* MgMn2S4 (#141): r2SCAN ρλ along the worst axis 62.5 ×10⁻¹⁶ Ω m²
* Na2LiBr3 (#71): r²SCAN+rVV10 E above hull 13 meV atom⁻¹, E_coh per atom 3.15 eV atom⁻¹, crystallographic density D_x 3.39 g cm⁻³